Computed values

Task: estimate the GGA-PBE result for Li7AlSi2 (space group P2_1/m).
Answer: unit cell volume (Z = 2) 297.4 Å³ and volume per atom 14.87 Å³

Q: What does SevenNet-l3i5 (machine-learned potential) give for Ca2AlNbO6 (space group I4/m)?
A: The volume of the conventional unit cell (Z = 2) is 229.9 Å³.

Task: estimate the PBEsol+D3(BJ) result for MgCdHgTe3 (space group P3m1).
Answer: unit cell volume 196.9 Å³ and number of atoms in the cell 6

Task: estimate the PET-OMat-S (machine-learned potential) result for MgCuZn2Se4 (space group I-42m).
Answer: cell volume V 379.3 Å³ and number of formula units Z 2

Task: estimate the AM05 result for Rb2In2(Te4O10)(TeO3)2 (space group P-1).
Answer: cell volume (26 atoms) 466.2 Å³

Q: What does GGA-PBEsol give for Nd2FeCoO6 (space group P4/mmm)?
A: The volume of the unit cell is 105.6 Å³, the number of atoms in the cell is 10 and the volume per atom is 10.56 Å³.

Task: estimate the GGA-PBEsol result for SrCu4Sb4 (space group I4/m).
Answer: unit cell volume (Z = 2) 386.5 Å³ and volume per atom 21.47 Å³

Task: estimate the r²SCAN result for GdTaGe (space group P4/nmm).
Answer: unit-cell volume (Z = 2) 128.5 Å³ and volume per atom 21.42 Å³

Q: What does PBE+U give for Sr5V2BiO10 (space group Cm)?
A: The cell volume V (Z = 2) is 542.9 Å³.

Q: What does rigid-ion Morse (force field) give for ilmenite-type MgSnO3?
A: The unit-cell volume (hexagonal axes) is 343.6 Å³ and the number of formula units Z is 6.

Q: What does HSE give for W3Sn (space group Pm-3n)?
A: The unit cell volume is 132.5 Å³, the number of formula units Z is 2 and the volume per atom is 16.56 Å³.

Q: What does GGA-PBEsol give for Ti4InGaC2 (space group R-3m)?
A: The unit cell volume (hexagonal axes) is 336.0 Å³, the number of atoms in the cell is 24 and the volume per atom is 14.00 Å³.

Q: What does LDA give for Li2HfI6 (space group R-3)?
A: The cell volume (hexagonal axes) is 831.0 Å³ and the number of atoms in the cell is 27.

Task: estimate the PET-OMat-S (machine-learned potential) result for WCrMo (space group Fmm2).
Answer: unit cell volume 174.9 Å³, number of formula units Z 4 and volume per atom 14.58 Å³

Task: estimate the AM05 result for ScAlO3 (space group R3c).
Answer: cell volume (hexagonal axes) 293.2 Å³ and number of formula units Z 6

Task: estimate the r2SCAN+rVV10 result for Ti7MoS24 (space group Cm).
Answer: cell volume V 1182 Å³, number of atoms in the cell 64 and volume per atom 18.47 Å³

Q: What does LDA give for Ta2NbC3 (space group P-3m1)?
A: The unit cell volume (Z = 1) is 65.05 Å³.

Task: estimate the MACE-MPA-0 (machine-learned potential) result for BaSrZr2O6 (space group Cmmm).
Answer: unit cell volume 299.7 Å³ and number of formula units Z 2

Task: estimate the r²SCAN result for Hf2GeSiO8 (space group I-4).
Answer: cell volume V 238.8 Å³ and number of formula units Z 2

Task: estimate the r²SCAN result for Fe12Si5 (space group R32).
Answer: conventional cell volume (hexagonal axes, 51 atoms) 595.7 Å³

Q: What does GGA-PBEsol give for VPtGa (space group Cmcm)?
A: The unit cell volume (Z = 4) is 170.9 Å³ and the volume per atom is 14.24 Å³.

Task: estimate the PET-OMAD-S (machine-learned potential) result for SnSi3O8 (space group P3).
Answer: cell volume V (12 atoms) 210.9 Å³

Task: estimate the PBE+D2 result for FeS (space group Fm-3m) (remark: not the ground state).
Answer: conventional cell volume 111.7 Å³ and number of atoms in the cell 8

Q: What does r2SCAN+D3(BJ) give for rock-salt RbH (space group Fm-3m)?
A: The cell volume is 207.9 Å³, the number of formula units Z is 4 and the volume per atom is 25.99 Å³.

Task: estimate the r²SCAN result for BaCu4Sb2 (space group Cmmm).
Answer: conventional cell volume 297.6 Å³ and number of formula units Z 2

Task: estimate the r2SCAN+D3(BJ) result for WSCl4 (space group P-1).
Answer: unit cell volume 308.0 Å³, number of atoms in the cell 12 and volume per atom 25.66 Å³

Q: What does r²SCAN give for Mn3Ir (space group Pmmn)?
A: The volume of the conventional unit cell is 113.4 Å³ and the number of formula units Z is 2.

Task: estimate the r²SCAN result for BaGa2O4 (space group Ama2).
Answer: unit cell volume 441.9 Å³ and number of atoms in the cell 28

Task: estimate the PET-OMAD-S (machine-learned potential) result for Ti2NbIr (space group Ama2).
Answer: unit-cell volume (16 atoms) 251.3 Å³

Task: estimate the r²SCAN result for La4NiTi2N7 (space group Immm).
Answer: volume of the conventional unit cell 410.8 Å³ and number of formula units Z 2

Q: What does r²SCAN give for Ca2Pt (space group Fm-3m)?
A: The unit-cell volume (Z = 4) is 333.8 Å³ and the volume per atom is 27.82 Å³.

Q: What does LDA give for InB4P4Sb (space group I-4)?
A: The conventional cell volume is 289.5 Å³ and the number of formula units Z is 2.